Computed values

With PBEsol+DMFT, we obtain for trigonal Ti2C (space group P-3m1, #164) a Sommerfeld coefficient of 4.839 mJ/(mol K²). With r²SCAN+rVV10, we obtain for AlIrBr6 (space group C2) a CV at 50 K of 68.0 J/(mol K), a CV at 100 K of 132.0 J/(mol K), a CV at 200 K of 176.0 J/(mol K), a CV at 298 K of 188.0 J/(mol K), a CV at 600 K of 196.8 J/(mol K) and a CV at 1000 K of 198.4 J/(mol K). In the lab, SiSe2 (phase not stated) shows a standard entropy of 94.2 J/(mol K) (298 K). Calculations on tetragonal SiSe2 (space group I-42d, #122) with PBEsol yield a lowest ω_opt(Γ) (< 0 if imaginary) of 64.79 cm^-1, an orientation-averaged linear thermal expansion coefficient αL(300 K) of 11.03 ×10⁻⁶ K⁻¹, a Grüneisen constant γ at 300 K of 0.495, a constant-pressure heat capacity (Cp) at 300 K of 67.02 J/(mol K) and a 298.15 K entropy of 99.75 J/(mol K). Calculations on SrLaPt4 (space group F-43m) with r2SCAN yield an E above hull of 0.0 meV atom⁻¹, an E_coh per atom of 5.80 eV/atom, a DOS(EF) of 0.75 per eV per atom, a bare electronic specific heat coefficient γ of 10.62 mJ/(mol K²), a ρ of 14 g/cm^3 and a heat of formation with spin-orbit effects included of -1.027 eV/atom. With r2SCAN, we obtain for tetragonal Ca2IrCu3Ga4 (space group P-4m2, #115) an E above hull of 33 meV atom⁻¹, an E_coh per atom of 3.86 eV/atom, a DOS(EF) of 0.36 per eV per atom, a bare electronic specific heat coefficient γ of 8.4 mJ/(mol K²), a ρ of 7.10 g/cm^3 and a heat of formation with spin-orbit effects included of -0.424 eV/atom. Calculations on orthorhombic TiPdAu2 (space group Pmmn, #59) with PBEsol+DMFT yield a Sommerfeld coefficient of 6.984 mJ/(mol K²). With r²SCAN+rVV10, we obtain for orthorhombic La4GaSbO (space group Cmcm, #63) an E above hull of 65 meV atom⁻¹, an E_coh per atom of 5.16 eV/atom, a DOS(EF) of 0.66 per eV per atom, a bare electronic specific heat coefficient γ of 10.99 mJ/(mol K²), a ρ of 6.40 g/cm^3 and a heat of formation with spin-orbit effects included of -1.506 eV/atom. Calculations on Ca2La3Pd4 (space group P21/c) with r2SCAN yield an E above hull of 29 meV atom⁻¹, an E_coh per atom of 4.31 eV/atom, a DOS(EF) of 0.64 per eV per atom, a bare electronic specific heat coefficient γ of 13.68 mJ/(mol K²) and a ρ of 6.46 g/cm^3. With r²SCAN+rVV10, we obtain for tetragonal KMnAs (space group P4/nmm, #129) a CV at 50 K of 24.3 J/(mol K), a CV at 100 K of 52.2 J/(mol K), a CV at 200 K of 67.8 J/(mol K), a CV at 298 K of 71.7 J/(mol K), a CV at 600 K of 74.1 J/(mol K) and a CV at 1000 K of 74.4 J/(mol K). With r²SCAN+rVV10, we obtain for K2MgBr6 (space group C2/m) an E above hull of 110 meV atom⁻¹, an E_coh per atom of 2.77 eV/atom, a DOS(EF) of 0.11 per eV per atom, a bare electronic specific heat coefficient γ of 2.25 mJ/(mol K²) and a ρ of 3.42 g/cm^3. With r²SCAN+rVV10, we obtain for monoclinic Y4SiPTe2 (space group P2/m, #10) an E above hull of 1 meV atom⁻¹, an E_coh per atom of 5.42 eV/atom, a DOS(EF) of 0.28 per eV per atom, a bare electronic specific heat coefficient γ of 5.20 mJ/(mol K²), a ρ of 5.26 g/cm^3 and a heat of formation with spin-orbit effects included of -1.577 eV/atom. With r2SCAN, we obtain for orthorhombic Ca2CuF6 (space group Cmce, #64) a vibrational entropy at 50 K of 12.6 J/(mol K), a vibrational entropy at 100 K of 52.2 J/(mol K), a vibrational entropy at 200 K of 141.3 J/(mol K), a vibrational entropy at 298 K of 213.3 J/(mol K), a vibrational entropy at 600 K of 358.2 J/(mol K) and a vibrational entropy at 1000 K of 469.8 J/(mol K).